La4Ir6O19 [I23] / DFT-PBEsol (remark: the magnetic order is undecided) / net moment: 0.59 μB/formula unit
rhombohedral K2SrGe4 (potassium strontium germanide) [R3m] / DFT-HSE06 / total spin moment: 0.00 μB/formula unit
Bi2SO5 [P2/c] / r2SCAN+rVV10 / total magnetic moment: 0.00 μB per formula unit
BaSn2TeSe2 [P-3m1] / r2SCAN+rVV10 / magnetic moment: 0.00 μB/formula unit
Ba2PtPo6 [Fm-3m] / r2SCAN+rVV10 / total magnetization: 0.00 μB per formula unit
tetragonal Li2AgZrF8 (lithium silver zirconium fluoride) [I-4] / DFT-r2SCAN / magnetic moment: 1.00 μB/formula unit
LiSr3OsO6 [C2] / DFT-r2SCAN / magnetic moment per formula unit: 0.00 μB
YbIrIn5 [P4/mmm] / DFT-r2SCAN / total spin moment per formula unit: 0.00 μB
FeCoB [Ima2] / WC / net magnetic moment: 3.04 μB per formula unit
cubic LiPt2Ge (lithium platinum germanide) [Fm-3m] / DFT-r2SCAN / total spin moment: 0.00 μB/formula unit
orthorhombic CrTiO4 (chromium titanium oxide) [Cmmm] / r2SCAN+U / total spin moment: 2.00 μB/formula unit
tetragonal Sr7PtSn8O24 (strontium platinum tin oxide) [P4mm] / DFT-r2SCAN / net magnetic moment: 0.00 μB per formula unit